Calculated properties

Ga4PdMg in Cmcm / DFT (r2SCAN) / d_NN(Pd–Ga): 2.52 Å / smallest gallium–gallium separation d_min: 2.57 Å / d_NN(Mg–Ga): 2.71 Å